Zr2NbMo3 (R-3m) was studied in PBEsol (remark: without LO-TO splitting), where its highest-frequency Γ mode without LO–TO splitting equals 328 1/cm.
Within r2SCAN, K2TeF6 (P4_2/mnm) is found to have a me* (∥ ab) of 4.2 m_e and an electron m* (∥ c) of 37 m_e.
Pd9Pb (Cmmm) (double counting: fixed, bands: r2scan, kelvin: 600) was studied in r²SCAN+DMFT at 600 K with a fixed double counting, paramagnetic, where its DMFT gap in the paramagnetic phase equals 0.0 eV, its effective mass enhancement from dynamical mean-field theory equals 1.20, its maximum persistent local magnetic moment along one axis in the paramagnetic state (DMFT) equals 0.10 μ_B and its largest instantaneous local magnetic moment along one axis from DMFT equals 0.68 μ_B.
Fe3Rh12Ga (P4/mmm) was studied in r2SCAN, where its occupation n_4p per Ga atom equals 2.2 and its EF-referenced center of mass of the occupied Ga 4p partial DOS equals -3.99 eV.
a Sm2OS2(100) slab (P2_1/c) (terminated by S over Sm, from the bulk band edges) was studied in HSE06 (remark: 4f levels left out), where its E_vac − E_VBM equals 5.52 eV.
Within PET-OMat-S (machine-learned potential), MgCeSn (I4/mmm) (ε_biax = +2% in the (100) plane) (remark: without LO-TO splitting) is found to have a highest-frequency Γ mode without LO–TO splitting of 209 1/cm.
Within r²SCAN+rVV10 shifted to the HSE06 gap, La7FeBr12 (R-3) is found to have an ordinary refractive index at 589 nm of 2.98 and an index of refraction along c at a wavelength of 589 nm of 2.65.
Sc5CO5 (C2/m) was studied in r2SCAN, where its ΔHf equals -3.12 eV/atom.
Within r²SCAN+rVV10 shifted to the HSE06 gap, 6H-CdI2 (P3m1) is found to have a direct absorption edge (α = 1 μm⁻¹) of 3.67 eV, a calculated onset energy in excess of the band gap Eg of 0.46 eV, a direct absorption edge (α = 10 μm⁻¹) of 3.95 eV, a direct optical absorption coefficient α at λ = 589 nm of 0.00 per μm and a theoretical maximum power conversion efficiency of a 0.5 μm thick solar cell from direct absorption of 0.7 %.
Within r²SCAN+U, Cs2KNpCl6 (R-3m) is found to have a cesium electric field gradient (Vzz) of -0.38 ×10²¹ V/m², a ηQ(Cs) of 0.00, a Cs quadrupolar coupling magnitude of 0.031 MHz, a maximum cesium nuclear quadrupole resonance (NQR) frequency of 0.007 MHz, a potassium electric field gradient (Vzz) of 0.25 ×10²¹ V/m² and a ηQ(K) of 0.00.
Within SCAN+rVV10, a neutral vacant Rb site in Rb2PbTe2 (Ibam) (30-atom host supercell) is found to have a calculated largest gap near EF of 1.506 eV and a calculated HOMO-LUMO energy gap ΔEHL of 0.064 eV.
Mobile electrons in PbZrO3 (Imma) was studied in r²SCAN+SOC, where its Seebeck coefficient at 900 K and a carrier concentration of 1e+18 cm⁻³ equals -516 uV/K, its Seebeck coefficient at 900 K and a carrier concentration of 1e+19 cm⁻³ equals -320 uV/K and its Seebeck coefficient at 900 K and a carrier concentration of 1e+20 cm⁻³ equals -144 uV/K.